{"formula": "Al2InSb3", "sg": "No. 119", "xc": "PBEsol", "cell volume (Z = 2) [Å³]": 371.9}
{"formula": "CdBe3SeTe3", "sg": "No. 160", "xc": "GFN1-xTB (tight binding)", "cell volume (hexagonal axes, 24 atoms) [Å³]": 558.5}
{"formula": "InCuAgIr", "sg": "No. 47", "xc": "vdW-DF-cx", "cell volume [Å³]": 62.38, "number of atoms in the cell": 4}
{"formula": "Al4RuCo4Ni", "sg": "P4/mmm", "xc": "PBEsol", "cell volume [Å³]": 115.5, "number of atoms in the cell": 10}
{"formula": "Zn2CO3S", "sg": "No. 51", "xc": "r²SCAN+rVV10", "cell volume [Å³]": 210.3, "number of formula units Z": 2}
{"formula": "Ni", "sg": "No. 225", "xc": "revPBE", "cell volume (4 atoms) [Å³]": 44.53, "volume per atom [Å³]": 11.13}
{"formula": "Y6B", "sg": "Pmma", "xc": "r2SCAN", "cell volume (Z = 4) [Å³]": 818.2}
{"formula": "RhAsTe", "sg": "No. 198", "xc": "LDA", "cell volume (12 atoms) [Å³]": 229.5, "volume per atom [Å³]": 19.12}
{"formula": "W", "sg": "I4/mmm", "xc": "PBEsol", "cell volume (2 atoms) [Å³]": 32.04, "volume per atom [Å³]": 16.02}
{"formula": "BaAsO3", "sg": "No. 225", "xc": "MACE-MPA-0 (machine-learned potential)", "cell volume [Å³]": 549.4, "number of atoms in the cell": 40, "volume per atom [Å³]": 13.74}
{"formula": "CdPb4S5", "sg": "No. 79", "xc": "r2SCAN", "cell volume (20 atoms) [Å³]": 511.0, "volume per atom [Å³]": 25.55}
{"formula": "GaZn3Ni3Sb", "sg": "No. 38", "xc": "SevenNet-l3i5 (machine-learned potential)", "cell volume [Å³]": 225.5, "number of formula units Z": 2}
{"formula": "Rh3Ru2", "sg": "No. 164", "xc": "r2SCAN", "cell volume (Z = 1) [Å³]": 68.25}
{"formula": "Si3GeSn2", "sg": "No. 8", "xc": "PBE", "cell volume [Å³]": 306.0, "number of formula units Z": 2, "volume per atom [Å³]": 25.50}
{"formula": "GaAlO3", "sg": "No. 161", "xc": "SevenNet-l3i5+D3(BJ) (machine-learned potential)", "cell volume (hexagonal axes, Z = 6) [Å³]": 276.2, "volume per atom [Å³]": 9.208}
{"formula": "NpNa3I7", "sg": "No. 8", "xc": "r²SCAN+rVV10", "cell volume (Z = 2) [Å³]": 960.5}
{"formula": "NiPdGe2", "sg": "No. 26", "xc": "PBE", "cell volume (8 atoms) [Å³]": 121.2, "volume per atom [Å³]": 15.15}
{"formula": "Co4VTa", "sg": "No. 216", "xc": "MACE-MPA-0 (machine-learned potential)", "cell volume (24 atoms) [Å³]": 294.8, "volume per atom [Å³]": 12.28}
{"formula": "Al3NP2", "sg": "P3m1", "xc": "r²SCAN+rVV10", "cell volume [Å³]": 100.6, "number of atoms in the cell": 6}
{"formula": "W5Pt", "sg": "Cmmm", "xc": "HSE06", "cell volume (Z = 2) [Å³]": 188.9, "volume per atom [Å³]": 15.74}
{"formula": "ZrKS2", "sg": "No. 166", "xc": "r2SCAN", "cell volume (hexagonal axes, Z = 3) [Å³]": 270.0}
{"formula": "Sn8MgCs6", "sg": "No. 205", "xc": "r2SCAN", "cell volume [Å³]": 3140, "number of formula units Z": 4, "volume per atom [Å³]": 52.34}
{"formula": "Sn2Pb2In4K3Rb", "sg": "No. 107", "xc": "r²SCAN+rVV10", "cell volume [Å³]": 814.0, "number of formula units Z": 2, "volume per atom [Å³]": 33.92}
{"formula": "Sc2Te3", "sg": "No. 70", "xc": "PBEsol", "cell volume [Å³]": 2271, "number of formula units Z": 16}